DFT results

Formula  Symmetry  System  Theory  Result
La3FeIn  P4mm  -  PBEsol+DMFT  γ 12.890 mJ/(mol K²)
CaP<sub>4</sub>O<sub>11</sub>  #14  -  r2SCAN  vibrational contribution to the entropy at 50 K 26 J/(mol K); vibrational contribution to the entropy at 100 K 77 J/(mol K); vibrational contribution to the entropy at 200 K 178 J/(mol K); vibrational contribution to the entropy at 298 K 266 J/(mol K); vibrational contribution to the entropy at 600 K 470 J/(mol K); vibrational contribution to the entropy at 1000 K 653 J/(mol K)
Zr<sub>2</sub>GaGe<sub>3</sub>  #38  -  r2SCAN  energy above hull (E<sub>hull</sub>) 0.0 meV/atom; energy of cohesion 4.95 eV per atom; density of states at the Fermi energy 0.26 per eV per atom; unrenormalised electronic heat capacity coefficient 3.66 mJ/(mol K²); crystal density 7.18 g/cm3
RhPtGe  #216  -  PBEsol+DMFT  γ 2.670 mJ/(mol K²)
Mg2NiIr  Fm-3m  -  PBEsol  wavenumber of the lowest-lying optical phonon at the Brillouin zone centre (negative if imaginary) 144.3 cm^-1; mean coefficient of linear thermal expansion at T = 300 K 12.52 ppm/°C; Gruneisen gamma at 300 K 1.785; C<sub>p</sub> at 300 K 93.12 J/(mol K); entropy (298.15 K) 119.68 J/(mol K)
HfZr2Al  P4/mmm  -  r2SCAN  energy above hull (E<sub>hull</sub>) 96 meV/atom; energy of cohesion 5.54 eV per atom; density of states at the Fermi energy 0.98 per eV per atom; unrenormalised electronic heat capacity coefficient 9.24 mJ/(mol K²); crystal density 7.57 g/cm3; ΔH<sub>f</sub> (incl. SOC) -0.213 eV per atom
TiVN<sub>2</sub>  #166  -0.75% biaxial strain in the (0001) plane  PBEsol+DMFT  γ 9.556 mJ/(mol K²)
Ca<sub>2</sub>YPtO<sub>6</sub>  #14  -  r2SCAN  energy above hull (E<sub>hull</sub>) 54 meV/atom; energy of cohesion 5.58 eV per atom; density of states at the Fermi energy 0.44 per eV per atom; unrenormalised electronic heat capacity coefficient 10.3 mJ/(mol K²); crystal density 5.95 g/cm3; ΔH<sub>f</sub> (incl. SOC) -2.502 eV per atom
K2LiMnO4  C2/m  -  r2SCAN+U  vibrational contribution to the entropy at 50 K 17.6 J/(mol K); vibrational contribution to the entropy at 100 K 59.2 J/(mol K); vibrational contribution to the entropy at 200 K 135.2 J/(mol K); vibrational contribution to the entropy at 298 K 193.6 J/(mol K); vibrational contribution to the entropy at 600 K 315.2 J/(mol K); vibrational contribution to the entropy at 1000 K 412.8 J/(mol K)
Ag<sub>2</sub>TeO<sub>4</sub>  #12  -  r2SCAN  vibrational contribution to the entropy at 50 K 23.1 J/(mol K); vibrational contribution to the entropy at 100 K 60.9 J/(mol K); vibrational contribution to the entropy at 200 K 127.4 J/(mol K); vibrational contribution to the entropy at 298 K 179.2 J/(mol K); vibrational contribution to the entropy at 600 K 287.7 J/(mol K); vibrational contribution to the entropy at 1000 K 373.1 J/(mol K)
Ba<sub>23</sub>HgSb<sub>8</sub>(BO<sub>3</sub>)<sub>8</sub>  #156  -  a learned potential, harmonic, at constant volume, without any electrons' part, on a structure that the potential relaxed and DFT didn't  harmonic vibrational heat capacity at T = 298 K using a machine-learning force field (MLFF) 1274 J/(mol K)
NpIr2B2C  I4/mmm  -  r2SCAN  energy above hull (E<sub>hull</sub>) 0.0 meV/atom; energy of cohesion 7.03 eV per atom; density of states at the Fermi energy 0.37 per eV per atom; unrenormalised electronic heat capacity coefficient 5.28 mJ/(mol K²); crystal density 14.34 g/cm3; ΔH<sub>f</sub> (incl. SOC) -0.573 eV per atom
Zr<sub>3</sub>Ru<sub>2</sub>Zn  #123  -  r2SCAN  energy above hull (E<sub>hull</sub>) 12 meV/atom; energy of cohesion 5.76 eV per atom; density of states at the Fermi energy 0.23 per eV per atom; unrenormalised electronic heat capacity coefficient 3.18 mJ/(mol K²); crystal density 8.48 g/cm3
YFe<sub>6</sub>Co<sub>6</sub>  #71  -  r2SCAN  energy above hull (E<sub>hull</sub>) 101 meV/atom; energy of cohesion 4.75 eV per atom; density of states at the Fermi energy 0.64 per eV per atom; unrenormalised electronic heat capacity coefficient 19.5 mJ/(mol K²); crystal density 7.85 g/cm3
CrGe  #198  -  r2SCAN  constant-volume heat capacity at 50 K 12.2 J/(mol K); constant-volume heat capacity at 100 K 30.4 J/(mol K); constant-volume heat capacity at 200 K 43.2 J/(mol K); constant-volume heat capacity at 298 K 46.8 J/(mol K); constant-volume heat capacity at 600 K 49.0 J/(mol K); constant-volume heat capacity at 1000 K 49.6 J/(mol K)
Cu<sub>6</sub>Si  #166  -  r2SCAN  energy above hull (E<sub>hull</sub>) 45 meV/atom; energy of cohesion 4.02 eV per atom; density of states at the Fermi energy 0.27 per eV per atom; unrenormalised electronic heat capacity coefficient 4.41 mJ/(mol K²); crystal density 8.38 g/cm3